Simulation summary

DFT-LDA predicts that NbCo3Si2 (No. 123) has a N(E) within ~0.2 eV of EF of 0.775 states/eV per atom.
r²SCAN+rVV10 gives KNiAs (No. 12) a reflectance (λ = 450 nm) of 28 %, a reflectance (λ = 550 nm) of 39 %, a reflectance (λ = 633 nm) of 38 % and a reflectance (λ = 650 nm) of 38 %.
r²SCAN with HSE06 band edges gives a missing oxygen atom in hexagonal barium aluminum oxide (No. 173) (site 6c at 0.18 0.68 0.74) (remark: further charges may be stable) a PL band width W(300 K) for hole capture by the 0 state of 0.77 eV.
r²SCAN+U+rVV10 gives KMgTiCl6 (C2/c) a calculated bandgap of 1.8 eV.
HSE12s gives AgCu2SbSe4 (I-42m) a N(E) within ~0.4 eV of EF of 0.010 states/eV per atom.
r²SCAN+rVV10 gives the (100) surface of Zn3Sb2 (C2/m) (ending in Zn over ZnSb) a surface energy of 0.6 J m-2.
r²SCAN + spin-orbit coupling gives RbCuIn2Br8 (No. 148) a band gap Eg including spin-orbit coupling (r2SCAN) of 1.29 eV.
r²SCAN+rVV10 and r²SCAN gives BaCa2S3 (No. 164) a strongest IR peak position of 210 cm^-1, an intensity of the strongest IR band of 1388 km/mol, a total IR intensity of 2576 km/mol and a highest polar longitudinal optical phonon frequency of 325 cm^-1.
HSEsol+SOC predicts that HfZrMoIr(110) (No. 216) (4.6 Å film) has a work function of 4.2 eV.
HSE06 hybrid DFT predicts that In on Li's site in ferroelectric LiNbO3 (R3c) (remark: further charges may be stable) has a ZPL for capture of a valence-band hole (initial charge state +1) of 4.33 eV, a Franck–Condon relaxation energy on hole trapping by the +1 charge state of 0.47 eV, an average phonon energy ⟨ħω⟩ for hole trapping at a defect of charge +1 of 67 meV, a lower-bound estimate of the Huang–Rhys parameter S for hole trapping in charge state +1 of 7.0, a classical NMP hole-capture barrier (initial charge state +1) of 7.94 eV and an emission maximum assuming radiative hole capture by a center of charge +1 of 3.86 eV.
r²SCAN+rVV10 predicts that C16H17AlBrNS (No. 2) has an electron effective mass of 5.20 m_e.
r²SCAN+rVV10 gives U(P2S6)2 (No. 88) a distance between the nearest phosphorus and sulfur atoms of 1.99 Å and a distance between the nearest uranium and sulfur atoms of 2.82 Å.